First-principles data

MgScCrS4 (Imma, no. 74) / DFT (r2SCAN) / volume of the conventional unit cell (Z = 4): 566.4 Å³
MgZnSi2Sb2P2 (C2, no. 5) / N12 / cell volume: 370.4 Å³ / number of formula units Z: 2 / volume per atom: 23.15 Å³
Li2HgSiS2Se2 (Fmm2, no. 42) / DFT (LDA) / volume of the conventional unit cell: 677.0 Å³ / number of formula units Z: 4
Mg5Ag3 (I4/mcm, no. 140) / DFT (r2SCAN) / volume of the unit cell (32 atoms): 616.0 Å³